DFT results

Formula & Symmetry & System & Theory & Remark & Result \\
\hline
InTe$_{2}$Se & P2$_{1}$/m & (10$\bar{1}$) face, outermost layer TeSe, subsurface Te & r2SCAN+rVV10 & - & γ$_{surf}$ 0.31 J/m2 \\
Ti6O2N & P-31m & - & r2SCAN meta-GGA & - & bare Drude plasma energy 2.76 eV; lowest bare plasma energy over all polarisations 2.69 eV; solar-weighted absorptance of an optically thick sample 47 %; daylight transmittance of a 10 nm film 23 %; width of the hyperbolic frequency range 0.00 eV \\
Sr$_{3}$Ag$_{4}$Zn$_{2}$ & C2/m & - & r2SCAN meta-GGA & - & ρλ figure of merit along the worst transport axis 23.4 ×10⁻¹⁶ Ω m² \\
NbCu$_{3}$ & Pm$\bar{3}$m & - & rVV10 & - & min. optical phonon freq. at Γ (imag. as negative) 90.24 cm^-1 \\
AlCr on top of a-Al$_{2}$O$_{3}$ & - & - & r2SCAN meta-GGA & a learned potential made the glass; this method failed a lab check: effective work function on HfO₂ & effective work function 3.67 eV \\
beta-LaB$_{5}$O$_{9}$ & - & for T = 300 K & r2SCAN meta-GGA & - & cubic-to-harmonic force ratio in percent at classical thermal displacements 12; % of heat-carrying phonon scattering from 4ph processes 6; percent of lattice heat conduction due to interband phonon tunneling 10 \\
SrMg4In & Pmma & - & r2SCAN meta-GGA & - & plasma frequency ω$_{p}$ 3.43 eV; Fermi velocity v$_{F}$ (rms) 6.08 ×10⁵ m/s; λ × ρ$_{0}$ 27.3 ×10⁻¹⁶ Ω m²; lowest plasma frequency ω$_{p}$ 2.80 eV; largest principal plasma frequency 3.79 eV; product of resistivity and electron mean free path along the most favourable axis 22.8 ×10⁻¹⁶ Ω m² \\
Li$_{2}$BaSrBi$_{2}$ & P$\bar{3}$m1 & - & DFT (PBEsol) & - & C13 20.01 GPa; C33 37.96 GPa; C44 27.36 GPa; ν$_{H}$ 0.191; speed of sound (longitudinal, polycrystalline) 3.218 km/s; polycrystalline shear wave velocity 1.988 km/s \\
CaPd3V4O12 & R-3 & - & HSE06 hybrid DFT & - & calculated E$_{g}$ 1.21 eV \\
MoP$_{2}$ & Cmc2$_{1}$ & -1% uniaxial strain parallel to [100] & DFT (PBEsol) & - & min. optical phonon freq. at Γ (imag. as negative) 216.8 cm^-1 \\
CuZn$_{2}$Te$_{2}$I & P3m1 & - & r2SCAN meta-GGA & - & calculated E$_{g}$ 1.60 eV \\
NaZnPO$_{4}$ & P2$_{1}$/c & - & r2SCAN meta-GGA & - & hole effective mass along b 3.4 m_e; hole effective mass at 20° from [101] 7.2 m_e; hole effective mass at 15° from [10$\bar{1}$] 11 m_e \\
BaRhF5 & P212121 & - & r2SCAN meta-GGA & - & mean Bader charge on barium atoms 1.77 e; mean Bader charge on rhodium atoms 1.65 e; mean Bader charge on fluorine atoms -0.68 e \\
Ag$_{2}$IBr & I$\bar{4}$2d & - & r2SCAN+SOC & - & SO split-off energy 0.39 eV; hole-band spin splitting 10 meV; spin-splitting coefficient α$_{VB}$ 0.09 eV Å; SOC-induced conduction-band spin splitting 0.00 meV \\
InAlN2 & P3m1 & +1% uniaxial strain along [0001] & DFT (PBEsol) & without LO-TO splitting & top zone-centre optical mode 697 cm^-1 \\
Na3Mg2IrO6 & C2/m & - & HSE06 hybrid DFT & - & calculated E$_{g}$ 1.57 eV \\